Simulation summary

## Cd3HgS4 (Pm)
DFT-PBEsol results
volume of the unit cell: 599.7 Å³
number of formula units Z: 3

## K3ZnF6 (P-1)
DFT-PBEsol results
volume of the unit cell (Z = 1): 163.5 Å³

## FeO4Rh (Imm2)
MACE-MPA-0 (machine-learned potential) results
volume of the unit cell (24 atoms): 260.2 Å³
volume per atom: 10.84 Å³

## PbS5Sn4 (I4/mmm)
SevenNet-l3i5 (machine-learned potential) results
volume of the unit cell (Z = 2): 507.4 Å³

## rubidium lead trichloride (Pnma)
r2SCAN+rVV10 results
volume of the unit cell (Z = 4): 648.6 Å³
volume per atom: 32.43 Å³

## tetragonal bismuthyl iodide
PBE+D3(BJ) results
volume of the unit cell (6 atoms): 146.0 Å³

## Ge4MgSr4Zn3 (Imm2)
DFT-PBEsol results
volume of the unit cell: 585.1 Å³
number of formula units Z: 2
volume per atom: 24.38 Å³

## F4LaTl (P4/mmm)
DFT-r2SCAN results
volume of the unit cell (6 atoms): 110.5 Å³

## tungsten monophosphide (P-6m2)
DFT (LDA) results
volume of the unit cell: 28.00 Å³
number of atoms in the cell: 2

## Mo2N3Nb (P-6m2)
DFT-PBEsol results
volume of the unit cell: 120.7 Å³
number of atoms in the cell: 12
volume per atom: 10.06 Å³

## C2PbSi (R3m)
DFT-PBEsol results
volume of the unit cell (hexagonal axes, 12 atoms): 167.7 Å³
volume per atom: 13.98 Å³

## Ba24Bi15O64P (R3m)
DFT-r2SCAN results
volume of the unit cell (hexagonal axes, 312 atoms): 5713 Å³

## O3SrZn2 (Imm2)
DFT-r2SCAN results
volume of the unit cell: 158.4 Å³
number of formula units Z: 2
volume per atom: 13.20 Å³

## CoFe3Pt2 (P2/m)
EAM (force field) results
volume of the unit cell: 73.43 Å³
number of formula units Z: 1

## gamma-cuprous iodide (F-43m)
DFT-r2SCAN results
volume of the unit cell (8 atoms): 218.1 Å³
volume per atom: 27.26 Å³

## BaLaAuSe3 (P21/m)
r2SCAN+rVV10 results
volume of the unit cell: 354.5 Å³
number of atoms in the cell: 12